First-principles data

Crystal & Space group & System & Theory & Result \\
\hline
Cs4SrHg3F12 & Im-3m & - & DFT-r2SCAN & field gradient Vzz (Cs) 2.93 ×10²¹ V/m²; field gradient's asymmetry (Cs) 0.00; quadrupole coupling size (Cs) 0.243 MHz; highest NQR line (Cs) 0.052 MHz; field gradient Vzz (Sr) 0.00 ×10²¹ V/m² \\
Ba3Fe2InO8 & P-3m1 & - & r²SCAN+U & energy above hull 74 meV/atom; density 5.73 g/cm³ \\
orthorhombic O4 Sc4 Se3 & Amm2, orthorhombic & - & DFT-HSE06 & calculated band gap 1.35 eV \\
tetragonal Ca1 Mn1 Si1 & P4/nmm, tetragonal & - & DFT-r2SCAN & distance to the next valence band of its spin 0.00 eV \\
triclinic C₃₀H₃₂N₂ & P1̄, triclinic & - & r²SCAN+rVV10 & electrons per atom (filled shells, C 2p) 2.9; band centre from the valence band top (filled shells, C 2p) -4.77 eV; electrons per atom (filled shells, H 1s) 0.7; band centre from the valence band top (filled shells, H 1s) -5.56 eV; electrons per atom (filled shells, N 2p) 3.3; band centre from the valence band top (filled shells, N 2p) -3.47 eV \\
monoclinic K3 Np1 O6 Sr2 & C2/m, monoclinic & - & DFT-HSE06 & calculated band gap 3.11 eV \\
wurtzite BP & - & - & DFT-r2SCAN & mean linear thermal expansion (1000 K) 5.9 ppm/K; mean linear thermal expansion (1300 K) 6.0 ppm/K \\
triclinic C₁₄H₂₈MnN₂O₁₂S₂ & P1̄, triclinic & - & r²SCAN+rVV10 shifted to the HSE06 gap & refractive index at 589 nm (at 48° from c) 1.50; refractive index at 589 nm (at 14° from a) 1.66; refractive index at 589 nm (at 47° from c) 1.66 \\
tetragonal Al1 Pd2 Sb1 Ti2 & I4̄2d, tetragonal & Al vacancy (V_Al) & r²SCAN with HSE06 band edges & unpaired electrons (charge +3) 0.00; unpaired electrons (charge +2) 1; unpaired electrons (charge +1) 2; unpaired electrons (charge 0) 3; unpaired electrons (charge -1) 2 \\
rhombohedral Bi1 Ni2 O6 Sc1 & R3, rhombohedral & - & DFT-r2SCAN & net moment 0.00 μB/atom \\
rhombohedral O12 Ta4 Tl3 & R3̄m, rhombohedral & - & DFT-r2SCAN & volume 15.6 Å³/atom \\
monoclinic Ac2 N6 Np1 Pa1 & P2₁/c, monoclinic & - & DFT-r2SCAN & energy of formation -1.55 eV/atom \\